Simulation summary

## ordered Hf0.75Ti0.25O2 (P-1, No. 2), Hf interstitial
r2SCAN with HSE06 band edges results
remark: further charges may be stable
unpaired electrons (charge +4): 0.00
unpaired electrons (charge +3): 1
unpaired electrons (charge +2): 2
unpaired electrons (charge +1): 1

## Ca5Bi3F (I4/mcm, No. 140), Ca interstitial
r2SCAN+rVV10 with HSE06 band edges results
remark: further charges may be stable
unpaired electrons (charge +1): 1

## CaMg(AsO4)F (C2/c, No. 15), Li atom occupying a Mg lattice site
r2SCAN with HSE06 band edges results
remark: further charges may be stable
unpaired electrons (charge 0): 1
unpaired electrons (charge -1): 0.00

## bixbyite In2O3, K atom occupying an In lattice site, site 8a at 0 0 0
r2SCAN with HSE06 band edges results
unpaired electrons (charge 0): 2
unpaired electrons (charge -1): 1
unpaired electrons (charge -2): 0.00

## Ca6Bi2AsP (P21/c), As vacancy
r2SCAN+rVV10 with HSE06 band edges results
unpaired electrons (charge +2): 1
unpaired electrons (charge +1): 0.00

## CsAsSe2 (Pbca, No. 61), Ge atom occupying an As lattice site
r2SCAN+rVV10 with HSE06 band edges results
unpaired electrons (charge +1): 0.00
unpaired electrons (charge 0): 1
unpaired electrons (charge -1): 0.00

## Ba2SiSe4 (P2_1/m, No. 11), N atom occupying a Se lattice site, site 4f at 0.01 0.51 0.28
r2SCAN+rVV10 with HSE06 band edges results
remark: further charges may be stable
unpaired electrons (charge 0): 1
unpaired electrons (charge -1): 0.00

## Li2SrGeS4 (I-42m), Sr vacancy
r2SCAN with HSE06 band edges results
remark: further charges may be stable
unpaired electrons (charge +2): 0.00
unpaired electrons (charge -1): 1
unpaired electrons (charge -2): 0.00

## chalcopyrite-type BeSiP2, Fe atom occupying a Be lattice site
r2SCAN with HSE06 band edges results
unpaired electrons (charge +1): 5
unpaired electrons (charge 0): 4
unpaired electrons (charge -1): 3

## tetragonal TbPO4, C atom occupying an O lattice site
r2SCAN with HSE06 band edges results
remark: further charges may be stable
unpaired electrons (charge +4): 0.00
unpaired electrons (charge +2): 0.00
unpaired electrons (charge +1): 1
unpaired electrons (charge 0): 2
unpaired electrons (charge -1): 1
unpaired electrons (charge -2): 0.00

## CuAlSeS (I2_12_12_1, No. 24), N atom occupying a Se lattice site
r2SCAN with HSE06 band edges results
remark: further charges may be stable
unpaired electrons (charge 0): 1
unpaired electrons (charge -1): 0.00

## K2GeAs2 (Ibam, No. 72), Si atom occupying an As lattice site
r2SCAN+rVV10 with HSE06 band edges results
remark: further charges may be stable
unpaired electrons (charge 0): 1
unpaired electrons (charge -1): 0.00